Simulation summary

| Formula | Theory | Cell volume V (3 atoms) [Å³] |
|---|---|---|
| omega-elemental iron | PET-OMat-S (machine-learned potential) | 32.12 |